Task: estimate the DFT (r2SCAN) result for tetragonal ordered Sn₀.₅Ge₀.₅O₂ (space group I4₁md).
Answer: E_hull 50 meV atom⁻¹, cohesive energy (E_coh) 4.88 eV atom⁻¹, ρ 6.60 g/cc and formation energy per atom including spin-orbit coupling -1.789 eV atom⁻¹

Task: estimate the hybrid DFT (HSE06) result for tetragonal MnZn₃Te₄ (space group P-42m) (-0.8% biaxial strain in the (110) plane).
Answer: net magnetic moment μ 0.0 Bohr magnetons per atom

Task: estimate the r2SCAN+rVV10 result for monoclinic PrNbO₄ (010) with a tetragonal HfSiO₄ (110) overlayer.
Answer: work per unit area to separate the interface into two free surfaces 1.22 J/m2, shortest interatomic distance across the interface 2.05 angstrom and dipole potential step across the interface 1.32 eV

Q: What does hybrid DFT (HSE06) give for C10H19NO (space group P21)?
A: The theoretical band-gap energy is 6.4 eV.

Q: What does DFT (r2SCAN) give for the L11 PtAg (01-12) surface (top layer PtAg, then PtAg)?
A: The workfunction is 4.9 eV.

Task: estimate the DFT (r2SCAN) result for Y4IrCd (space group F-43m).
Answer: ρ 6.91 g/cc, signed distance to the hull of all other phases (positive above) -10 meV atom⁻¹, cohesive energy (E_coh) 4.66 eV atom⁻¹ and density of states at the Fermi energy 0.84 per eV per atom

Q: What does DFT (r2SCAN) give for Ti2Pd2In (space group P4/mbm)?
A: The free-carrier plasma energy without interband screening is 3.66 eV, the smallest principal Drude plasma energy ħω_p is 2.59 eV, the lowest plasmon frequency is 12.39 eV, the plasmonic quality factor −ε1/ε2 at 633 nm is 0.11, the solar absorptance αs (opaque) is 41 % and the light transmittance τv of a 10 nm layer is 20 %.

Task: estimate the DFT (LDA) result for NiS2 (space group P-3m1) (remark: doubtful: it relaxed to a cell whose proportions differ from the given one's by over 8%).
Answer: softest optical mode frequency at q = 0 (negative if unstable) 219.0 cm⁻¹

Task: estimate the r2SCAN+rVV10 result for Rb2BeAsH (space group P21/m).
Answer: Vzz(Be) 1.03 ×10²¹ V/m², electric field gradient asymmetry η at the beryllium nucleus 0.24, magnitude of e²qQ/h at the Be site 1.32 MHz, max. NQR freq. (Be) 0.664 MHz, Vzz(As) 4.77 ×10²¹ V/m² and electric field gradient asymmetry η at the arsenic nucleus 0.80

Task: estimate the r2SCAN+rVV10 result for tetragonal Tl₄UTe₅ (space group I4/m).
Answer: Tl 6s contribution to N(EF) in states per eV per Tl atom 0.19, Tl 6p contribution to N(EF) in states per eV per Tl atom 0.063, U 6d contribution to N(EF) in states per eV per U atom 0.29, U 5f contribution to N(EF) in states per eV per U atom 1.17, Te 5s contribution to N(EF) in states per eV per Te atom 0.012 and Te 5p contribution to N(EF) in states per eV per Te atom 0.37

Q: What does r2SCAN+rVV10 give for orthorhombic La₇SbP₅ (space group Cmcm)?
A: The shortest La–P bond length is 2.85 angstrom and the shortest La–Sb bond length is 3.23 angstrom.

Task: estimate the DFT (r2SCAN) result for the tetragonal MgCo₂B₂ (103) surface (space group I4/mmm) (top layer Co, then B).
Answer: workfunction 4.7 eV

Q: What does DFT (r2SCAN) give for tetragonal HfNb₂ (space group I4/mmm)?
A: The Hf 5d orbital occupancy per atom is 2.9, the Hf 5d-band center vs. EF (occupied states) is -1.57 eV, the Nb 4d orbital occupancy per atom is 4.3 and the Nb 4d-band center vs. EF (occupied states) is -1.60 eV.

Q: What does DFT (r2SCAN) give for Nb5Cr4Mn (space group P4/mmm)?
A: The Nb 4d orbital occupancy per atom is 4.2, the Nb 4d-band center vs. EF (occupied states) is -2.25 eV, the Cr 3d orbital occupancy per atom is 5.1, the Cr 3d-band center vs. EF (occupied states) is -1.58 eV, the Mn 3d orbital occupancy per atom is 5.9 and the Mn 3d-band center vs. EF (occupied states) is -1.72 eV.

Task: estimate the DFT (r2SCAN) result for monoclinic BaCuB₂O₅ (space group C2).
Answer: E_hull 23 meV atom⁻¹, cohesive energy (E_coh) 6.02 eV atom⁻¹ and ρ 4.24 g/cc

Task: estimate the DFT (r2SCAN) result for monoclinic In₅S₅Cl (space group P2₁/m).
Answer: mean atoms-in-molecules (AIM) basin volume for In 20.3 Å^3, mean atoms-in-molecules (AIM) basin volume for S 27.9 Å^3 and mean atoms-in-molecules (AIM) basin volume for Cl 27.9 Å^3

Q: What does r2SCAN with spin–orbit coupling give for electron transport in orthorhombic ScSnSe₃ (space group Cmc2₁) (remark: The undoped crystal's own electrons and holes change the coefficient by 10 μV/K or more up to 10²⁰ per cm³ at 300 K, up to 10²¹ at 600 K and up to 10²¹ at 900 K, and the second set's often at heavier doping and lower temperature too. Those values, of which some even have their sign reversed, hang on the overlap, and on giving electrons and holes the same relaxation time. r2SCAN can close a real gap. HSE06 gives these bands no gap)?
A: The Seebeck coefficient (1e+18 cm⁻³ doping, 900 K) is 1 μV K⁻¹, the Seebeck coefficient (1e+19 cm⁻³ doping, 900 K) is 1 μV K⁻¹, the Seebeck coefficient (1e+20 cm⁻³ doping, 900 K) is 1 μV K⁻¹ and the Seebeck coefficient (1e+21 cm⁻³ doping, 900 K) is 4 μV K⁻¹.

Task: estimate the r2SCAN+rVV10 result for triclinic C₁₂H₁₄FeN₄O₆ (space group P-1).
Answer: m*_DOS (electrons) 1.7 mₑ, conduction band effective density of states Nc at 300 K 5.7e+19 cm⁻³, energy separation to the next conduction band of the same spin 0.23 eV, hole density-of-states effective mass 19 mₑ, effective density of states at the valence band edge at 300 K 2.1e+21 cm⁻³ and energy separation to the next valence band of the same spin 1.02 eV

Task: estimate the EAM (force field) result for Co2Pt2Cu3 (space group I4mm).
Answer: softest optical mode frequency at q = 0 (negative if unstable) 61.00 cm⁻¹

Q: What does r2SCAN with spin–orbit coupling give for monoclinic Ag₂SnTe₂ (space group Pm)?
A: The valence-band spin splitting Δv is 140 meV and the spin splitting of the conduction band is 210 meV.

Task: estimate the DFT (r2SCAN) result for orthorhombic Pr₂Ga (space group Pnma).
Answer: Pr 5d contribution to N(EF) in states per eV per Pr atom 1.04, Ga 4s contribution to N(EF) in states per eV per Ga atom 0.037 and Ga 4p contribution to N(EF) in states per eV per Ga atom 0.36

Q: What does DFT (r2SCAN) give for monoclinic Zr₈FeGa₂ (space group C2/m)?
A: The site-averaged Fe spin moment ms in atom-centred spheres is 0.50 μ_B.

Q: What does DFT (r2SCAN) give for Ca2TiPt4Ge3 (space group P-4m2)?
A: The ε2 at 3 eV excluding the intraband (Drude) term is 9.4 and the ε2 at 5 eV excluding the intraband (Drude) term is 8.3.

Task: estimate the r2SCAN with HSE06 band edges result for Ba vacancy in Ba2ZnTeO6 (space group R-3m) (site 6c at 0 0 0.28) (remark: The perfect crystal gains by a distortion that a defect or a carrier set off in another calculation, so it is probably unstable at 0 K, and these numbers are for the undistorted form).
Answer: zero-phonon line energy E_ZPL for capture of an electron by the defect with charge -1 2.83 eV, dFC (electron capture, initial charge state -1) 1.38 eV, mean phonon energy ħω for electron capture at q = -1 53 meV, HR factor S, lower limit (e⁻ capture, charge state -1) 26.3, classical CC-diagram barrier to nonradiative electron trapping by a defect of charge -1 0.38 eV and luminescence band maximum for radiative capture of an electron by the defect with charge -1 1.45 eV